DFT results

compound  space group  case  method  remark  result
spurrite Ca5Si2O8(CO3)  -  -  r2SCAN  -  hole effective mass along c 1.4 mₑ; b-axis hole effective mass 40 mₑ
K2SnAs2  Ibam  -  r2SCAN+rVV10  -  m_e* 1.10 mₑ
SrBe3O4  P-62c  point defect H_{i}  r2SCAN with HSE06 band edges  -  (+1/−1) level relative to the valence band maximum 3.11 eV; (+1/−1) level's depth below the conduction band minimum 2.61 eV
Ag2Au3S3  C2  -  r2SCAN+rVV10  -  4d orbital population per Ag atom (occupied states) 9.8; silver 4d band centre (filled states only, Fermi level at zero) -3.83 eV; 5d orbital population per Au atom (occupied states) 9.5; gold 5d band centre (filled states only, Fermi level at zero) -3.72 eV; 3p orbital population per S atom (occupied states) 4.7; sulfur 3p band centre (filled states only, Fermi level at zero) -3.64 eV
BiInTeS2  P21/m  -  r2SCAN+rVV10  -  V_zz at the Bi nucleus 22.4 ×10²¹ V/m²; EFG asymmetry (Bi) 0.96; magnitude of the Bi quadrupole coupling constant 228 MHz; frequency of the uppermost Bi NQR line 35.1 MHz; V_zz at the In nucleus -13.5 ×10²¹ V/m²; EFG asymmetry (In) 0.29
Er6CoBr10  P-1  -  r2SCAN+rVV10  4f levels left out  distance to the convex hull 0.0 meV per atom; theoretical density 6.24 g cm⁻³; total mag. moment w/o 4f contribution 1 μB per formula unit
MgFeGeO4  Imma  -  r2SCAN+U  -  average vibrational frequency of the magnesium atoms 331 cm^-1; average vibrational frequency of the iron atoms 223 cm^-1; average vibrational frequency of the germanium atoms 296 cm^-1; average vibrational frequency of the oxygen atoms 467 cm^-1
inverse trirutile Cr2WO6  P42/mnm  -  HSE06  -  electronic part of the relative permittivity (ε_el) 5.61; index of refraction 2.37; birefringence 0.136; sub-gap reflectivity R 0.165; electronic polarizability α_e 13.5 Å³ per formula unit
BaMgGeS4  Fdd2  -  r2SCAN+rVV10  -  pressure derivative of the band gap -22.1 meV/GPa; calculated volumetric deformation potential of the energy gap 0.84 eV; calculated dE_g^dir/d ln V 0.84 eV; bulk modulus B 37.8 GPa
Rb2Ga2As2O  C2/m  -  r2SCAN+rVV10  -  b-axis hole effective mass 0.26 mₑ; m_h at 4° to [001] 3.6 mₑ; m_h* (4° from a*) 4.1 mₑ
Sr2CaPN  P4/mmm  -  r2SCAN  -  d_NN(Ca–N) 2.36 Å; d_NN(Sr–N) 2.53 Å; d_NN(Sr–P) 3.46 Å
YZn3As3  P63/mmc  -  SevenNet-0 (machine-learned potential)  -  volume 22.0 Å³ per atom
LiZr2Cd5  I4/mmm  -  r2SCAN  -  formation energy per atom -0.18 eV per atom
HgPdCl6  P-31c  -  HSE06  -  calculated band gap 2.28 eV
SrPtNi  Imma  -  PBEsol  -  Debye temperature from elastic constants 270.6 K
Sr2AgN  R3m  -  r2SCAN+rVV10  -  energy separation between the two highest valence bands 0.59 eV
AgAlGeSe4  I-4  absolute temperature 300 K  r2SCAN+rVV10  -  frequency at which the normalised accumulated lattice thermal conductivity reaches 50% 24 cm^-1; frequency at which the normalised accumulated lattice thermal conductivity reaches 90% 68 cm^-1
SrAl2(SeO3)4  P-1  -  r2SCAN  -  distance to the convex hull 0.0 meV per atom; E_coh per atom 4.61 eV per atom; theoretical density 4.28 g cm⁻³
B20 PtGa  -  -  phonons alone in r2SCAN, at 300 K  -  electron MFP at 300 K from r²SCAN 10.3 nm
MgRh5  R32  at p = 3 GPa  HSE06  -  lowest q = 0 optical phonon frequency ν_opt (minus sign if imaginary) 49.32 cm^-1
CaCuP2O7  P-1  -  r2SCAN  -  elastic shear modulus 38.5 GPa; modulus of elasticity 96.4 GPa; ν 0.25; theoretical density 3.62 g cm⁻³; bulk modulus B 57.1 GPa; elastic anisotropy (universal index) 2.2
InSc3SeTe5  R3m  -  vdW-DF2  doubtful: the gap is so narrow that the bands may be inverted  m_e* 0.53 mₑ
Ti6RuAs2  P-62m  -  r2SCAN  -  ⟨V_Bader⟩(Ti) 11.9 Å3; ⟨V_Bader⟩(Ru) 25.4 Å3; ⟨V_Bader⟩(As) 23.7 Å3
a-Hf0.48Nb0.22La0.2Ti0.1O2.01  -  -  r2SCAN+rVV10  a learned potential made the glass  c_v (harmonic, 500 K) 0.393 J g⁻¹ K⁻¹; c_v (harmonic, 600 K) 0.406 J g⁻¹ K⁻¹